| Compound | Space group | Functional | Result |
|---|---|---|---|
| MnAs4 | C2/m | r²SCAN | d ln μ/d ln V of the magnetic moment μ 1.02; bulk modulus B 34.9 GPa |
| La$_9$YIn$_2$ | P4/mmm | r²SCAN | d ln μ/d ln V of the magnetic moment μ 4.00; bulk modulus B 31.7 GPa |
| CaNiRh | Imma | r²SCAN | d ln μ/d ln V of the magnetic moment μ 14.0; bulk modulus B 114 GPa |
| MoNi$_9$Zn$_2$ | P4/mmm | r²SCAN | d ln μ/d ln V of the magnetic moment μ 0.95; bulk modulus B 211 GPa |
| MnPd$_2$ | Pnma | r²SCAN | d ln μ/d ln V of the magnetic moment μ 0.34; bulk modulus B 153 GPa |
| SrMn$_2$Si$_2$ | I4/mmm | r²SCAN | d ln μ/d ln V of the magnetic moment μ 0.59; bulk modulus B 67.5 GPa |
| MoMnNi$_2$ | I4/mmm | r²SCAN | d ln μ/d ln V of the magnetic moment μ 1.62; bulk modulus B 190 GPa |
| Sr7LaFe8O24 | Pm-3m | r²SCAN+U | d ln μ/d ln V of the magnetic moment μ 0.19; bulk modulus B 169 GPa |
| Cr$_2$Pd$_9$In | P4/mmm | r²SCAN | d ln μ/d ln V of the magnetic moment μ 0.57; bulk modulus B 165 GPa |
| Ba$_3$Fe$_2$ScO$_8$ | P2/c | r²SCAN+U | d ln μ/d ln V of the magnetic moment μ 0.09; bulk modulus B 87.8 GPa |
| Zr$_5$Fe$_4$Au | P4/mmm | r²SCAN | d ln μ/d ln V of the magnetic moment μ 3.00 |
| CuNiMn4Se8 | F-43m | r²SCAN | d ln μ/d ln V of the magnetic moment μ 0.81; bulk modulus B 69.5 GPa |
| Mn2Ga2Sn | C2/m | r²SCAN | d ln μ/d ln V of the magnetic moment μ 0.94; bulk modulus B 61.5 GPa |
| MnCoSn$_4$ | I4/m | r²SCAN | d ln μ/d ln V of the magnetic moment μ 1.04; bulk modulus B 73.5 GPa |
| YZrCo$_2$Al | Imm2 | r²SCAN | d ln μ/d ln V of the magnetic moment μ 3.70; bulk modulus B 106 GPa |
| Sc2CoNi | P4/mmm | r²SCAN | d ln μ/d ln V of the magnetic moment μ 1.90; bulk modulus B 109 GPa |